DFT results

crystal; symmetry; theory; (ρλ)_max (worst transport axis) [×10⁻¹⁶ Ω m²]
Ca2RhIr3P4; P-4m2; r²SCAN; 90.9
Zr13Pt2; P-1; r²SCAN; 25.7
Mg6AgZn; I4/mmm; r²SCAN; 12.5
TiV5W6; Immm; r²SCAN; 8.02
HfZr2Co2; P4/mbm; r²SCAN; 23.9
La9ScIn2; P4/mmm; r²SCAN; 50.9
Mg3PdZn; C2/m; r²SCAN; 12.6
Zn11AlSn; C2/m; r²SCAN; 13.5